Simulation summary

compound, space group, case, method, a [angstrom], mean distance between the dopant and its 4 nearest neighbours [angstrom], ΔV_atom/V_atom [%]
diamond-cubic Ge, Fd-3m, "S substituting for Ge, 1 in 54", DFT (PBEsol), 5.699, 2.523, 0.652